{"formula": "P63/m Ba4Ta2O9(0001) on I-42d CuInSe2(103)", "xc": "r²SCAN+rVV10", "interfacial work of separation [J m-2]": 0.903, "shortest interfacial contact distance [Å]": 2.09, "interface dipole potential [eV]": -3.43}
{"formula": "Mg5In2Sn", "sg": "I4/mmm, no. 139", "xc": "r2SCAN", "width of the photon-energy range with hyperbolic dispersion [eV]": 0.00, "average interband dielectric loss factor ε″ over the 800–2500 nm band": 45}
{"formula": "In4AlP4Sb", "sg": "Imm2, no. 44", "case": "+3% (001) biaxial strain, out-of-plane dimension fixed", "xc": "HSE06", "calculated Eg [eV]": 0.73}
{"formula": "Ir2Pd", "sg": "P-3m1, no. 164", "xc": "r2SCAN", "average vacancy-set energy [eV]": 1.42}
{"formula": "PdSe2Br6", "sg": "P-1, no. 2", "case": "at p = 4 GPa", "xc": "r²SCAN+D3(BJ)", "calculated Eg [eV]": 0.96}
{"formula": "RhPd4Pt3", "sg": "Pmm2", "xc": "r2SCAN", "D(EF) [per eV per atom]": 1.29}
{"formula": "Sc5SeTe4", "sg": "R-3m, no. 166", "xc": "LDA", "calculated Eg [eV]": 0.00}
{"formula": "SrGd2Co2O7", "sg": "P21, no. 4", "xc": "r²SCAN+U", "maximum sphere-projected spin moment [μ_B]": 6.85, "mean spin-splitting energy over the uppermost 1 eV of the occupied bands [eV]": 0.034, "average spin splitting within 1 eV above the conduction band minimum [eV]": 0.010}
{"formula": "YAu6Ga2", "sg": "C2/m, no. 12", "xc": "r2SCAN", "4d-projected local density of states at the Fermi level per eV per yttrium atom": 0.59, "5d-projected local density of states at the Fermi level per eV per gold atom": 0.085, "4s-projected local density of states at the Fermi level per eV per gallium atom": 0.095, "4p-projected local density of states at the Fermi level per eV per gallium atom": 0.39}
{"formula": "O1-NiO2", "case": "F-for-O substitution (F_O)", "xc": "r²SCAN+rVV10 with HSE06 band edges", "remark": "further charges may be stable", "zero-phonon line energy E_ZPL for capture of a hole by the defect with charge 0 [eV]": 1.48, "lattice relaxation energy for hole capture by the 0 charge state [eV]": 0.12, "photoluminescence peak energy for radiative recombination of a valence-band hole with the defect in charge state 0 [eV]": 1.36, "FWHM at 300 K of the luminescence from hole capture by a centre of charge 0 [eV]": 0.19}
{"formula": "C8H10Li4O13", "sg": "C2221, no. 20", "xc": "r²SCAN+rVV10", "E above hull [meV/atom]": 118, "cohesive energy of the solid [eV per atom]": 4.84, "calculated density [g/cm3]": 1.81}
{"formula": "BaCo2P2", "sg": "P3221, no. 154", "xc": "r2SCAN", "E above hull [meV/atom]": 236, "cohesive energy of the solid [eV per atom]": 4.28, "calculated density [g/cm3]": 6.04}
{"formula": "Ba3Al3P5", "sg": "R-3c", "case": "holes", "xc": "r²SCAN with spin–orbit coupling", "Seebeck coefficient (1e+18 cm⁻³ doping, 300 K) [μV K⁻¹]": 610, "Seebeck coefficient (1e+19 cm⁻³ doping, 300 K) [μV K⁻¹]": 412, "Seebeck coefficient (1e+20 cm⁻³ doping, 300 K) [μV K⁻¹]": 216, "Seebeck coefficient (1e+21 cm⁻³ doping, 300 K) [μV K⁻¹]": 34}
{"formula": "YZrCu2Al2", "sg": "P-6m2", "xc": "r2SCAN", "atomic volume [Å³/atom]": 18.4}
{"formula": "BP", "sg": "P63/mmc, no. 194", "case": "+1.5% (0001) biaxial strain, out-of-plane dimension fixed", "xc": "HSE06", "electron band mass [mₑ]": 0.45, "experiment": "unstrained BP (zincblende, F-43m): electron mass 0.67 m_e (300 K)"}
{"formula": "SrCaAu4", "sg": "P6/mmm", "xc": "r2SCAN", "width of the photon-energy range with hyperbolic dispersion [eV]": 0.25, "average interband dielectric loss factor ε″ over the 800–2500 nm band": 7.5}
{"formula": "CuAl2AsSe2", "sg": "I-4m2, no. 119", "xc": "r2SCAN", "occupation n_3d per Cu atom": 9.8, "occupied Cu 3d band center relative to the valence band maximum [eV]": -1.60, "occupation n_3p per Al atom": 1.7, "occupation n_4s per As atom": 1.4, "occupied As 4s band center relative to the valence band maximum [eV]": -11.61, "occupation n_4p per As atom": 4.0}
{"formula": "Sr2SeTe", "sg": "P4/mmm, no. 123", "xc": "r2SCAN", "calculated Eg [eV]": 2.32}
{"formula": "Hf2ZrCo2Si3", "sg": "Cmcm, no. 63", "xc": "r2SCAN", "Zr local moment [μ_B]": 0.03, "Co local moment [μ_B]": 0.71}
{"formula": "Ba3MgTiWO9", "sg": "P63mc", "xc": "r2SCAN", "remark": "without LO-TO splitting", "highest-frequency Γ mode without LO–TO splitting [cm⁻¹]": 825}
{"formula": "Hf3Pt", "sg": "Pm-3n", "case": "on the lattice of Ti3Pt", "xc": "TM", "calculated Eg [eV]": 0.00}
{"formula": "YOF", "sg": "Pbca", "xc": "r2SCAN", "modulus of rigidity [GPa]": 70.7, "Young modulus [GPa]": 182, "negative ratio of transverse to axial strain": 0.29, "calculated density [g/cm3]": 5.22, "bulk modulus B [GPa]": 144, "AU": 0.66, "experiment": "YOF (rhombohedral, R-3m): density 5.23 g/cm³ (powder, X-ray density, X-ray diffraction)"}
{"formula": "TaPd2", "sg": "Cmcm, no. 63", "case": "(100) face", "xc": "r2SCAN", "work function [eV]": 4.85}
{"formula": "Sr2ZnGeS5", "sg": "Pca21, no. 29", "xc": "r2SCAN", "net magnetization [Bohr magnetons per atom]": 0.00}